First-principles data

With PBEsol, we obtain for K4Na2PBi [Amm2] a cell volume V of 547.4 Å³ and a number of atoms in the cell of 16.

Calculations on As1 B2 P1 [R3m] with GFN1-xTB (tight binding) yield a unit cell volume (hexagonal axes) of 300.2 Å³ and a number of formula units Z of 6.

Calculations on scandium gallium nitride (Sc2GaN3) [I4/mmm] with PBEsol yield a volume of the conventional unit cell (12 atoms) of 128.0 Å³.

Calculations on LiAg2Al2 [P4/nmm] with PET-OMAD-S (machine-learned potential) yield a unit cell volume of 185.0 Å³, a number of atoms in the cell of 10 and a volume per atom of 18.50 Å³.

With r2SCAN, we obtain for RuNi8 [I4/mmm] a unit cell volume (Z = 2) of 197.8 Å³.

Calculations on molybdenum phosphide (MoP2) [C2/m] with PBEsol yield a unit-cell volume of 171.5 Å³ and a number of atoms in the cell of 12.

Calculations on Cs2 F1 Ga1 H4 [P4/mmm] with SevenNet-0 (machine-learned potential) yield a unit cell volume (8 atoms) of 175.2 Å³.

With r2SCAN, we obtain for Y2Mn2Ni15 intermetallic [R-3m] a unit cell volume (hexagonal axes) of 717.1 Å³ and a number of formula units Z of 3.